{"formula": "tetragonal La1 P2 Pt2", "sg": "I4/mmm", "xc": "r²SCAN", "real part of the dielectric function at 633 nm": 6.3, "imaginary dielectric function ε_2(633 nm)": 17}
{"formula": "orthorhombic Be1 Cd3 Se2 Te2", "sg": "Pmm2", "case": "in the BeHg3Se2Te2 lattice", "xc": "PBEsol", "calculated E_gap [eV]": 0.61}